Calculated properties

Task: estimate the r2SCAN+rVV10 result for Fm-3m Pt(110) on Pnma TiB(001), fit 3.
Answer: ideal work of separation 5.64 J/m^2, shortest interatomic distance across the interface 2.08 Å and contact potential difference (CPD) 1.85 eV

Q: What does r2SCAN with HSE06 band edges give for the In_Cd defect in orthorhombic CdBeSe₂ (Pna2₁, #33)?
A: The unpaired electron count at charge +1 is 0.00, the unpaired electron count at charge 0 is 1 and the unpaired electron count at charge -1 is 0.00.

Q: What does r2SCAN with HSE06 band edges give for the Al_Sn defect in orthorhombic MgSnN₂ (magnesium tin nitride) (Pna2₁, #33) (remark: further charges may be stable)?
A: The PL FWHM (300 K, electron capture, initial charge 0) is 0.44 eV.

Q: What does r2SCAN+U give for cubic Cs₂NaCeF₆ (Fm3̄m, #225)?
A: The energy above the convex hull is 3 meV atom⁻¹ and the ρ is 4.62 g/cm3.

Q: What does r2SCAN+rVV10 give for monoclinic K₂ThI₄Br₂ (C2/m, #12)?
A: The energy above the convex hull is 28 meV atom⁻¹, the cohesive energy per atom is 3.56 eV per atom, the ρ is 4.33 g/cm3 and the SOC-corrected formation energy is -1.668 eV per atom.

Q: What does r²SCAN give for hexagonal TiNiGa (P6̄2m, #189)?
A: The avg. spin mag. moment per Ti (own + induced) is 0.47 μ_B.

Q: What does r2SCAN+U give for monoclinic LaMgFeSnO₆ (Pc, #7)?
A: The K/μ is 2.19, the longitudinal elastic wave velocity (v_l) is 6.76 km s⁻¹, the transverse speed of sound is 3.60 km s⁻¹, the average acoustic velocity is 4.03 km s⁻¹, the T_D is 526 K and the minimum phonon thermal conductivity is 1.5 W/mK.

Task: estimate the r²SCAN result for the 119Sn Mössbauer resonance in tetragonal ZnGaSn₂ (P4/mmm, #123).
Answer: chemical isomer shift of tin relative to SnO₂ or CaSnO₃ 2.75 mm/s, Sn quadrupole splitting 0.25 mm/s, V_zz at the Sn nucleus -2.96 ×10²¹ V/m² and quadrupole asymmetry parameter for tin 0.18

Q: What does r²SCAN give for SrTa2V2O11 (Cm)?
A: The ρ is 5.09 g/cm3.

Task: estimate the r²SCAN result for a disordered solid solution of Ba₂V₁.₅As₀.₅O₇ (P1̄, #2).
Answer: average volume per atom 16.5 Å3/atom

Q: What does r²SCAN give for the (011̄1) face of trigonal NiPd₂ (P3̄m1, #164)?
A: The γ_surf is 1.58 J/m^2.

Task: estimate the r²SCAN result for ScRuAl5 (P4/mmm).
Answer: enthalpy of formation -0.56 eV per atom

Q: What does r²SCAN give for orthorhombic SrCaPd₁₀ (Pmmm, #47)?
A: The reflectance (λ = 450 nm) is 56 %, the reflectance (λ = 550 nm) is 61 %, the reflectance (λ = 633 nm) is 65 % and the reflectance (λ = 650 nm) is 65 %.

Q: What does r²SCAN give for the (041) face of orthorhombic Pb₂Ta₂O₇ (lead pyrotantalate) (Cmc2₁, #36)?
A: The γ_surf is 0.67 J/m^2.

Task: estimate the r2SCAN + SOC result for electron carriers in orthorhombic BaYCuTeSe₂ (Cmcm, #63) (remark: The undoped crystal's own electrons and holes change the coefficient by 10 μV/K or more up to 10¹⁸ per cm³ at 900 K, and the second set's often at heavier doping and lower temperature too. Those values hang on the gap, and on giving electrons and holes the same relaxation time. r2SCAN usually makes a gap too narrow. HSE06 gives these bands a gap of 1.32 eV).
Answer: thermopower at 300 K for a doping level of 1e+18 cm⁻³ -453 μV K⁻¹, thermopower at 300 K for a doping level of 1e+19 cm⁻³ -259 μV K⁻¹, thermopower at 300 K for a doping level of 1e+20 cm⁻³ -94 μV K⁻¹ and thermopower at 300 K for a doping level of 1e+21 cm⁻³ -23 μV K⁻¹

Task: estimate the PET-OMat-S (machine-learned potential) result for orthorhombic Ta₃C (Cmcm, #63).
Answer: bulk modulus K 235 GPa

Q: What does r2SCAN with HSE06 band edges give for Cl on O's site in CaGa2O4 (P21/c) (site 4e at 0.03 0.53 0.82, in the growth that favours it most)?
A: The defect formation energy with E_F halfway between the VBM and CBM is 0.75 eV.

Task: estimate the r2SCAN+rVV10 shifted to the HSE06 gap result for monoclinic TlSrNbS₄ (P2₁/m, #11).
Answer: refractive index for 589 nm light polarised parallel to the b-axis 2.58, index of refraction along c at a wavelength of 589 nm 2.58 and refractive index at 589 nm normal to the bc plane 2.60

Task: estimate the r²SCAN result for trigonal CeZnGeH (P3m1, #156).
Answer: Ge 4s orbital occupancy per atom 1.4, centre of gravity of the occupied Ge 4s states with respect to the top of the valence band -8.66 eV, Ge 4p orbital occupancy per atom 3.5, centre of gravity of the occupied Ge 4p states with respect to the top of the valence band -2.26 eV, H 1s orbital occupancy per atom 1.2 and centre of gravity of the occupied H 1s states with respect to the top of the valence band -4.94 eV

Q: What does GGA-PBEsol give for monoclinic ZrTiO₄ (zirconium titanate) (C2, #5) (+3% biaxial strain in the (001) plane)?
A: The lowest ω_opt(Γ) (< 0 if imaginary) is 140.5 1/cm.

Task: estimate the r²SCAN result for monoclinic Ru₂PdPt (P2/m, #10) (remark: with spin-orbit coupling).
Answer: energy relative to competing phases 42 meV atom⁻¹

Task: estimate the r2SCAN+rVV10 result for monoclinic RbSrZnBr₅ (C2/c, #15).
Answer: shortest Zn–Br distance 2.41 Å, shortest Sr–Br distance 2.90 Å and shortest Rb–Br distance 3.28 Å

Task: estimate the r²SCAN result for monoclinic KHS (potassium bisulfide) (P2₁/m, #11) (-2.4% biaxial strain in the (001) plane).
Answer: average volume per atom 22.2 Å3/atom

Task: estimate the r²SCAN result for orthorhombic perovskite calcium ruthenium trioxide (at 600 K) (remark: metallic, and in good metals electrons carry most of the heat; the lattice part leaves out scattering by electrons, so may be too high).
Answer: κ_lat 4.3 W/mK, κ_lat without phonon-isotope scattering 4.3 W/mK, phonon thermal conductivity for a grain size of 100 nm 3.5 W/mK, lattice thermal diffusivity 1.2 mm²/s, isochoric volumetric heat capacity 3.44 MJ/(m³ K) and heat-capacity-weighted anharmonic linewidth (% of frequency) 3.5